Crystal	Space group	Theory	Result
Ge3Mg5Sr	Cmcm	r2SCAN	conventional cell volume 829.4 Å³; number of formula units Z 4
Cd2IP	I-42d	r²SCAN+rVV10	conventional cell volume 505.1 Å³; number of atoms in the cell 16
LaCoC2	Amm2	r²SCAN+rVV10	conventional cell volume (Z = 2) 107.9 Å³
Dy5In2Ir2Lu3	F-43m	r2SCAN	conventional cell volume (96 atoms) 2457 Å³; volume per atom 25.59 Å³
Br3ClS4Zr2	P1	r²SCAN+D3(BJ)	conventional cell volume 257.6 Å³; number of formula units Z 1
Cd2Mg2S3Se	Pmm2	TM	conventional cell volume 196.1 Å³; number of formula units Z 1
HfSiTi	P4/nmm	PBEsol	conventional cell volume 103.5 Å³; number of atoms in the cell 6
CoKO2	P3221	r²SCAN+U	conventional cell volume (12 atoms) 185.5 Å³
Pd13Te2	C2/m	r2SCAN	conventional cell volume (30 atoms) 473.4 Å³
Tl4(SeO3)(SeO4)	Cm	r²SCAN+rVV10	conventional cell volume (26 atoms) 506.2 Å³
Be2Cu3Y	P6/mmm	r2SCAN	conventional cell volume 79.62 Å³; number of formula units Z 1; volume per atom 13.27 Å³
AuBiOSe	Cmme	r2SCAN	conventional cell volume 314.1 Å³; number of atoms in the cell 16